DFT results

InRu$_2$Ti$_2$ in #127 / r2SCAN (remark: doubtful: two programs disagree under PBEsol) / index of refraction n for 589 nm light: 3.496